Compound & Space group & Functional & Result \\
\hline
B3P2As & Cm & MACE-MPA-0 (machine-learned potential) & unit-cell volume 299.8 Å³; number of atoms in the cell 24 \\
MoWSi2 & Imm2 & PBEsol & unit-cell volume 116.8 Å³; number of formula units Z 2; volume per atom 14.59 Å³ \\
Ag2Ca & Imma & r2SCAN+rVV10 & unit-cell volume (12 atoms) 271.0 Å³; volume per atom 22.58 Å³ \\
Co3TaTi2Ge3 & Amm2 & PBE & unit-cell volume 250.0 Å³; number of formula units Z 2 \\
Ga2Ta5Sb & Fmmm & r²SCAN & unit-cell volume (64 atoms) 1107 Å³; volume per atom 17.29 Å³ \\
Ta2Te3 & C2/m & r2SCAN+D3(BJ) & unit-cell volume 525.9 Å³; number of atoms in the cell 20; volume per atom 26.30 Å³ \\
molybdomenite (lead selenite) & - & rVV10 & unit-cell volume 163.2 Å³; number of atoms in the cell 10 \\
CdBi2S4 & R-3m & HSE06+D3 & unit-cell volume (hexagonal axes) 514.2 Å³; number of formula units Z 3 \\
MoCsSeO6 & P312 & PBEsol & unit-cell volume (Z = 1) 151.7 Å³ \\
WC-type niobium mononitride & P-6m2 & HSE06 & unit-cell volume (2 atoms) 21.32 Å³; volume per atom 10.66 Å³ \\
LiMn(O2)(PO4) & P42/m & r2SCAN+U & unit-cell volume 187.6 Å³; number of atoms in the cell 18 \\
Ag2ZrF8 & P-3m1 & r²SCAN & unit-cell volume 165.6 Å³; number of formula units Z 1 \\
In4PdCa & Cmcm & r²SCAN & unit-cell volume 566.9 Å³; number of atoms in the cell 24 \\
Mn2Cd2PAs & P4mm & PBE & unit-cell volume 106.7 Å³; number of formula units Z 1 \\
Ca2PtP & Amm2 & PBEsol & unit-cell volume 179.1 Å³; number of formula units Z 2 \\
PtNiBa4 & P2/m & r2SCAN+rVV10 & unit-cell volume 258.4 Å³; number of atoms in the cell 6; volume per atom 43.07 Å³ \\